Computed values

- trigonal CeMnBr$_{6}$ (P$\bar{3}$1m): r2SCAN+U+rVV10 stiffness matrix element C$_{11}$ 20.7 GPa, stiffness matrix element C$_{12}$ 5.5 GPa, stiffness matrix element C$_{13}$ 3.9 GPa, stiffness matrix element C$_{33}$ 58.7 GPa, stiffness matrix element C$_{44}$ 1.7 GPa, stiffness matrix element C$_{15}$ 0.3 GPa
- tetragonal Zr$_{3}$Pd$_{4}$Bi$_{2}$Sb$_{2}$ (I$\bar{4}$2m): r2SCAN meta-GGA stiffness matrix element C$_{11}$ 152 GPa, stiffness matrix element C$_{12}$ 84.1 GPa, stiffness matrix element C$_{13}$ 80.7 GPa, stiffness matrix element C$_{33}$ 149 GPa, stiffness matrix element C$_{44}$ 46.1 GPa, stiffness matrix element C$_{66}$ 53.3 GPa
- Mg2Ir2Ga3 (C2/m): r2SCAN meta-GGA stiffness matrix element C$_{44}$ 88.8 GPa, stiffness matrix element C$_{55}$ 42.8 GPa, stiffness matrix element C$_{66}$ 50.1 GPa, stiffness matrix element C$_{15}$ 9.6 GPa, stiffness matrix element C$_{25}$ 4.4 GPa, stiffness matrix element C$_{35}$ 33.0 GPa
- tetragonal Ni$_{7}$GeAs$_{2}$ (I4/mmm): r2SCAN meta-GGA stiffness matrix element C$_{11}$ 249 GPa, stiffness matrix element C$_{12}$ 136 GPa, stiffness matrix element C$_{13}$ 163 GPa, stiffness matrix element C$_{33}$ 235 GPa, stiffness matrix element C$_{44}$ 102 GPa, stiffness matrix element C$_{66}$ 84.1 GPa